DFT results

r2SCAN+D3(BJ) gives In4SSeTe4 (Cm) a cell volume per atom of 29.3 Å3/atom.

r2SCAN+rVV10 predicts that C14H17N3O2 (P-1) has a cell volume per atom of 9.4 Å3/atom.

r2SCAN+rVV10 predicts that Hf2CrSi2 (C2/m) (ferromagnetic) has a magnetic moment per atom of 0.36 μB/atom.

r2SCAN+SOC predicts that CdZnSeS (R3m) (remark: The undoped crystal's own electrons and holes change the coefficient by 10 μV/K or more up to 10¹⁸ per cm³ at 900 K, and the second set's often at heavier doping and lower temperature too. Those values hang on the gap, and on giving electrons and holes the same relaxation time. r2SCAN usually makes a gap too narrow. HSE06 gives these bands a gap of 1.49 eV) has an intrinsic σ/τ along the a axis at 600 K of 0.00023 ×10¹⁸ per Ω m s, an intrinsic σ/τ along the a axis at 900 K of 0.011 ×10¹⁸ per Ω m s, a c-axis electrical conductivity per relaxation time σ/τ of the undoped material at 600 K of 0.00017 ×10¹⁸ per Ω m s and a c-axis electrical conductivity per relaxation time σ/τ of the undoped material at 900 K of 0.0086 ×10¹⁸ per Ω m s.

r2SCAN predicts that ScTi2Co9 (R-3m) has a local magnetic moment on Sc of -0.34 μB and a local magnetic moment on Ti of -0.86 μB.

B1WC gives C5H6O2 (P21/c) (at 3 GPa) a computed Eg^dir of 3.825 eV.

HSE06 gives CsTa(PO4)2 (C2/m) a computed minimum vertical gap between the valence and conduction bands of 5.17 eV, a computed electronic band gap Eg with SOC included of 5.04 eV, a mass per unit volume of 4.00 g/cm3 and an energy above the convex hull of competing phases of -28 meV/atom.

r2SCAN gives MgIn12Bi3 (P4/mmm) a Bi 6p PDOS per atom integrated over occupied states of 3.0 and a normalized first moment of the occupied Bi 6p projected density of states about EF of -2.82 eV.

HSE06+SOC gives InxGa1−xAs (x = 0.25)/Al0.375Ga0.625As0.875Sb0.125 on GaAs(001) a CBO (second layer relative to the first layer) of 0.551 eV, a VBO (first layer relative to the second layer) of 0.0335 eV, a computed band gap of the first layer of 0.950 eV and a computed band gap of the second layer of 1.53 eV.

r2SCAN with HSE06 band edges predicts that H_i in Al2(CN2)3 (R-3c) has a (+1/-1) level relative to the valence band maximum of 2.61 eV and a (+1/-1) level's depth below the conduction band minimum of 1.56 eV.

r2SCAN with HSE06's shift predicts that amorphous B2O3–SiO2–CaO–Al2O3 (20.9 mol% B2O3, 39.2 mol% SiO2, 34.2 mol% CaO, 5.7 mol% Al2O3) (remark: a learned potential made the glass) has a computed Tauc gap of 6.792 eV and a n(633 nm) of 1.569.

r2SCAN+U shifted to the HSE06 gap gives Na3MnF6 (P21/c) a long-wavelength index of refraction of 1.42, a high-frequency relative permittivity of 2.02, a refractive index n (λ = 589 nm) of 1.43, a double refraction at long wavelengths of 0.064, a birefringence at 589 nm of 0.069 and an Abbe number of 60.

PBEsol predicts that Ti4Ta4SiGe3 (Amm2) has a cell volume per atom of 16.6 Å3/atom.

r2SCAN gives a (11-20)-oriented film of VTlF2 (slab thickness of about 10 Å, indexed in the ordered cell, Tl atoms nearest the surface replaced with Ga) a magnetic moment per atom of 0.75 μB/atom.

r2SCAN predicts that FeB-type TiSi (Pnma) (at 300 K) has a median mean free path of heat-carrying phonons of 55 nm, a median speed of heat-carrying phonons of 4.3 km/s and a median τ of heat-carrying phonons of 12 ps.

r2SCAN gives Na5TaO5 (C2/c) a cell volume per atom of 13.9 Å3/atom.

HSE06 gives PtAg3Au3In5 (P3m1) a computed band-gap energy of 0.00 eV.

r2SCAN predicts that Ca2GaN (P21/m) has an enthalpy of formation of -0.72 eV/atom.

r2SCAN predicts that Sr2Pd4AlGe3 (P-4m2) has a Pd–Ge nearest-neighbor distance of 2.53 Å, a Pd–Al nearest-neighbor distance of 2.56 Å and a Sr–Pd nearest-neighbor distance of 3.33 Å.

r2SCAN gives interstitial He in SrTi2Ta4N10 (Cm) a net cell magnetic moment change ΔM for one added He atom of 0.00 μB.

r2SCAN+rVV10 gives K4BiPu3S8 (R-3m) a ΔE_hull of 0.0 meV/atom, a cohesive energy of 4.35 eV/atom, a mass per unit volume of 5.25 g/cm3 and a DFT+SOC formation energy of -1.689 eV/atom.

HSE06+SOC predicts that free holes in FeOCl-type TiNBr has a Seebeck coefficient α for a doping density of 1e+18/cm³ at 600 K of 546 μV K⁻¹, a Seebeck coefficient α for a doping density of 1e+19/cm³ at 600 K of 348 μV K⁻¹, a Seebeck coefficient α for a doping density of 1e+20/cm³ at 600 K of 159 μV K⁻¹ and a Seebeck coefficient α for a doping density of 1e+21/cm³ at 600 K of 51 μV K⁻¹.

r2SCAN with HSE06 band edges predicts that Li4Ca2MgSi2N6 (C2/m) has a p-type Fermi-level pinning energy relative to the valence band maximum of 1.26 eV and an EC − EF at the n-type dopability limit of 1.67 eV.

r2SCAN predicts that the 121Sb Mössbauer spectrum of La4FeSb2S10 (Pbcm) has a mean IS (vs. InSb) of -4.28 mm/s.